According to r2SCAN, tetragonal Cu2Mg3O4Cl2 [I4/mmm] has a net magnetic moment of 0.00 μB/formula unit.